First-principles data

[r2SCAN] monoclinic Y6IrSe5 [C2/m, monoclinic]: wavelength (dip in reflectance) = 510 nm, reflectance (dip in reflectance) = 22 %
[r2SCAN] hexagonal Ru3Ir [P6_3/mmc, hexagonal]: wavelength (dip in reflectance) = 670 nm, reflectance (dip in reflectance) = 64 %
[r2SCAN] tetragonal NiCuZn2 [P4/mmm, tetragonal]: wavelength (dip in reflectance) = 660 nm, reflectance (dip in reflectance) = 45 %
[r2SCAN] Rh5Zn4In [P4/mmm]: wavelength (dip in reflectance) = 700 nm, reflectance (dip in reflectance) = 50 %
[r2SCAN] monoclinic Ac4RhIr2 [C2/m, monoclinic]: wavelength (dip in reflectance) = 630 nm, reflectance (dip in reflectance) = 45 %
[r2SCAN] orthorhombic Ca2Au3Ga [Fmmm, orthorhombic]: wavelength (dip in reflectance) = 590 nm, reflectance (dip in reflectance) = 54 %
[r2SCAN] tetragonal SrAu2InGa [I-4m2, tetragonal]: wavelength (dip in reflectance) = 400 nm, reflectance (dip in reflectance) = 41 %
[r2SCAN] tetragonal Sc5Pd2As [I4/mcm, tetragonal]: wavelength (dip in reflectance) = 420 nm, reflectance (dip in reflectance) = 34 %
[r2SCAN] tetragonal Sc4Si2N [I4/mmm, tetragonal]: wavelength (dip in reflectance) = 430 nm, reflectance (dip in reflectance) = 38 %
[r2SCAN+rVV10] cubic Er4Sb3 [I-43d, cubic]: wavelength (dip in reflectance) = 560 nm, reflectance (dip in reflectance) = 32 %
[r2SCAN+rVV10] monoclinic AgIrBr6 [C2/m, monoclinic]: wavelength (dip in reflectance) = 600 nm, reflectance (dip in reflectance) = 9 %
[r2SCAN] hexagonal LaPtGa [P6_3/mmc, hexagonal]: wavelength (dip in reflectance) = 480 nm, reflectance (dip in reflectance) = 33 %
[r2SCAN] cubic TiNi4Cu [F-43m, cubic]: wavelength (dip in reflectance) = 540 nm, reflectance (dip in reflectance) = 59 %
[r2SCAN] tetragonal LaRh2B2 [I4/mmm, tetragonal]: wavelength (dip in reflectance) = 450 nm, reflectance (dip in reflectance) = 42 %
[r2SCAN+rVV10] monoclinic La4RhSe2S [P2/m, monoclinic]: wavelength (dip in reflectance) = 540 nm, reflectance (dip in reflectance) = 24 %
[r2SCAN] Ba2SrPt2 [C2/m]: wavelength (dip in reflectance) = 630 nm, reflectance (dip in reflectance) = 34 %
[r2SCAN] tetragonal HfTiZn [P4/nmm, tetragonal]: wavelength (dip in reflectance) = 480 nm, reflectance (dip in reflectance) = 51 %
[r2SCAN] cubic AuZnGa [F-43m, cubic]: wavelength (dip in reflectance) = 440 nm, reflectance (dip in reflectance) = 49 %
[r2SCAN] monoclinic Ba3Ag2Sn4 [C2/m, monoclinic]: wavelength (dip in reflectance) = 450 nm, reflectance (dip in reflectance) = 39 %
[r2SCAN] tetragonal Mg3Pt12Si [P4/mmm, tetragonal]: wavelength (dip in reflectance) = 700 nm, reflectance (dip in reflectance) = 59 %
[r2SCAN+rVV10] Sr3AgN [Pm-3m]: wavelength (dip in reflectance) = 660 nm, reflectance (dip in reflectance) = 17 %
[r2SCAN] tetragonal SrSc4Ni5 [P4/mmm, tetragonal]: wavelength (dip in reflectance) = 490 nm, reflectance (dip in reflectance) = 35 %
[r2SCAN] Y2PtGa3 [Cm]: wavelength (dip in reflectance) = 450 nm, reflectance (dip in reflectance) = 44 %
[r2SCAN] rhombohedral Y2PtZn16 [R3m, rhombohedral]: wavelength (dip in reflectance) = 570 nm, reflectance (dip in reflectance) = 54 %
[r2SCAN] LaPtIn3 [I4mm]: wavelength (dip in reflectance) = 450 nm, reflectance (dip in reflectance) = 50 %
[r2SCAN+rVV10] Cu2(SeH)Se [C2/m]: wavelength (dip in reflectance) = 610 nm, reflectance (dip in reflectance) = 10 %
[r2SCAN] orthorhombic TaFeRuIr [Pmmm, orthorhombic]: wavelength (dip in reflectance) = 650 nm, reflectance (dip in reflectance) = 52 %
[r2SCAN] tetragonal Yb2InGe2 [P4/mbm, tetragonal]: wavelength (dip in reflectance) = 390 nm, reflectance (dip in reflectance) = 46 %
[r2SCAN] monoclinic ReGe2 [C2/m, monoclinic]: wavelength (dip in reflectance) = 560 nm, reflectance (dip in reflectance) = 40 %
[r2SCAN] tetragonal Lu4AsS3 [I4/mmm, tetragonal]: wavelength (dip in reflectance) = 490 nm, reflectance (dip in reflectance) = 10 %
[r2SCAN] orthorhombic Y6Ag5Sb [Immm, orthorhombic]: wavelength (dip in reflectance) = 430 nm, reflectance (dip in reflectance) = 38 %
[r2SCAN] trigonal Ba3In2Ga2Ge4 [P-3m1, trigonal]: wavelength (dip in reflectance) = 610 nm, reflectance (dip in reflectance) = 41 %